Q: What does hybrid DFT (HSE06) give for CsMgVCl6 (space group C2)?
A: The calculated band gap is 3.01 eV.